DFT results

formula & space group & system & method & frequency ω at which the normalized cumulative κ$_L$ of 100 nm grains reaches 50% [1/cm] & frequency ω at which the normalized cumulative κ$_L$ of 100 nm grains reaches 90% [1/cm] \\
\hline
cubic IrPTe & P2$_1$3 & at a temperature of 600 K & r2SCAN & 91 & 131 \\
CaNiSi2O6 & C2/c & at 600 K & r2SCAN+U & 114 & 448 \\